Simulation summary

Calculations on Na2Ag2NiCl6 (C2/m) with r2SCAN+U+rVV10 yield a net magnetic moment of 0.00 μB/atom.

With r2SCAN with spin–orbit coupling, we obtain for conduction-band electrons in Ba<sub>4</sub>Te<sub>3</sub>Se (Cmmm, no. 65) a Seebeck coefficient at 300 K (doping 1e+18 per cm³) of -491 μV/K, a Seebeck coefficient at 300 K (doping 1e+19 per cm³) of -296 μV/K, a Seebeck coefficient at 300 K (doping 1e+20 per cm³) of -122 μV/K and a Seebeck coefficient at 300 K (doping 1e+21 per cm³) of -32 μV/K.

Calculations on Sn<sub>2</sub>BiBa<sub>3</sub>O<sub>9</sub> (P-3m1, no. 164) with r²SCAN yield a unscreened plasma energy of free electrons of 2.21 eV, a least unscreened plasma energy over polarisations of 1.25 eV, a lowest plasmon of 1.18 eV, an interband onset of 2.28 eV, a width of clear window above plasmon of 1.10 eV and a sunlight absorbed by an opaque piece of 79 %.

Calculations on the TaC (100)–ML WSe<sub>2</sub> interface with r2SCAN+rVV10 with HSE06 band edges (remark: this method failed a lab check: a barrier's change between two contacts, against spectra) yield an electron barrier of 0.340 eV and a hole barrier of 1.41 eV.

With r²SCAN, we obtain for Zr5Ru4Ag (P4/mmm) an elastic constant (C11) of 307 GPa, an elastic constant (C12) of 101 GPa, an elastic constant (C13) of 114 GPa, an elastic constant (C33) of 241 GPa, an elastic constant (C44) of 61.7 GPa and an elastic constant (C66) of 55.1 GPa.

As measured, Mo2Na2O7 (Cmce) has a density of 3.53 g/cm³ (orthorhombic). With r²SCAN, we obtain for Mo<sub>2</sub>Na<sub>2</sub>O<sub>7</sub> (Cmce, no. 64) a shear modulus of 26.7 GPa, a Young's modulus of 68.1 GPa, a Poisson ratio of 0.28, a density of 3.71 g/cm³, a hydrostatic bulk modulus of 46.5 GPa and a universal anisotropy index of 1.0.

Calculations on NbKCs<sub>2</sub>Te<sub>4</sub> (I-42m, no. 121) with r2SCAN+rVV10 shifted to the HSE06 gap yield a theoretical onset above band gap of 0.02 eV, an onset of direct absorption at 10 per μm of 2.27 eV, a direct absorption at 589 nm of 6.5 per μm and an efficiency of an ideal solar cell 0.5 μm thick by direct absorption of 25.9 %.

With r2SCAN+D3(BJ), we obtain for BiPOS<sub>2</sub> (P4/nmm, no. 129) a volume of 18.0 Å³/atom.

Calculations on IrSbTe (P2<sub>1</sub>3, no. 198) with r²SCAN (remark: signs depend on the cell's orientation) yield an ions' part of the Pockels coefficient (r41) of 0.01 pm/V.

With PBEsol with spin–orbit coupling, we obtain for BaSn5 (P6/mmm) a plasma energy (a) of 7.1 eV and a plasma energy (c) of 3.2 eV.

Calculations on Al<sub>4</sub>Fe<sub>2</sub>Zn<sub>3</sub>O<sub>12</sub> (C2/m, no. 12) with r2SCAN+U shifted to the HSE06 gap yield a refractive index at long wavelengths of 1.89, an electronic permittivity of 3.58, a refractive index at 589 nm of 1.93, a birefringence at long wavelengths of 0.059, a birefringence at 589 nm of 0.067 and a Abbe number of 28.

Calculations on Os<sub>4</sub>CrSc<sub>3</sub>Hg<sub>6</sub>Ba<sub>2</sub>O<sub>24</sub> (R-3, no. 148) with r2SCAN+rVV10 yield a largest atomic moment of 2.42 μB, a magnetisation of 0.07 T and a lead of parallel spins over the best other order of -110 meV per magnetic atom.

With r2SCAN+rVV10, we obtain for ZrAc<sub>3</sub>K<sub>3</sub>S<sub>8</sub> (R-3m, no. 166) a mean Bader charge (K) of 0.82 e, a mean Bader charge (Ac) of 2.06 e, a mean Bader charge (Zr) of 2.24 e and a mean Bader charge (S) of -1.36 e.

With r²SCAN, we obtain for Sn<sub>2</sub>Ni<sub>3</sub>Mg (P6/mmm, no. 191) a field gradient Vzz (Mg) of 0.34 ×10²¹ V/m², a field gradient's asymmetry (Mg) of 0.00, a quadrupole coupling size (Mg) of 1.64 MHz, a highest NQR line (Mg) of 0.492 MHz, a field gradient Vzz (Ni) of 3.71 ×10²¹ V/m² and a field gradient's asymmetry (Ni) of 0.24.

With rVV10, we obtain for C<sub>5</sub>F<sub>2</sub>BrI<sub>2</sub>N (P2<sub>1</sub>/c, no. 14) a theoretical band gap of 2.77 eV.

Calculations on Y2Ru2Si2C (C2/m) with r²SCAN yield a colour CIELAB (L*) of 73, a colour CIELAB (a*) of -2, a colour CIELAB (b*) of 2 and a colour CIELAB (C*) of 3.

Calculations on ZnHg6Te7 (R3m) with r²SCAN yield a lowest optical phonon at the zone centre (negative if imaginary) of 13.76 cm⁻¹.

With r2SCAN with spin–orbit coupling, we obtain for conduction-band electrons in olivine-type ScLiSiO<sub>4</sub> a Seebeck coefficient at 300 K (doping 1e+18 per cm³) of -688 μV/K, a Seebeck coefficient at 300 K (doping 1e+19 per cm³) of -490 μV/K, a Seebeck coefficient at 300 K (doping 1e+20 per cm³) of -301 μV/K and a Seebeck coefficient at 300 K (doping 1e+21 per cm³) of -148 μV/K.

Calculations on Ni<sub>2</sub>CuSn<sub>3</sub> (R-3c, no. 167) with WC (remark: doubtful: it includes the strain energy of another functional's geometry) yield a formation energy of -0.23 eV/atom.

Calculations on AlGa<sub>4</sub>PSb<sub>4</sub> (R3m, no. 160) with HSE yield a theoretical band gap of 0.00 eV.

Calculations on zinc-blende MgSe (F-43m) (+3% biaxial strain in the (110) plane, other dimensions held) with GGA-PBEsol yield an energy relative to the unstrained cell of 14.86 meV/atom and a mean in-plane stress, positive in tension of 2.905 GPa.

With GGA-PBEsol, we obtain for SnAg (P6/mmm, no. 191) a formation energy of 0.08 eV/atom.

Calculations on Pt<sub>2</sub>Pd<sub>4</sub>La<sub>2</sub>Si (I4/mmm, no. 139) with r²SCAN yield an electrons per atom (filled shells, Pt 5d) of 9.0, a band centre from the Fermi level (filled shells, Pt 5d) of -3.55 eV, an electrons per atom (filled shells, Si 3p) of 2.9 and a band centre from the Fermi level (filled shells, Si 3p) of -4.07 eV.

With r²SCAN, we obtain for Mo<sub>2</sub>Ta<sub>3</sub>Ti (P4/mmm, no. 123) a volume of 17.0 Å³/atom.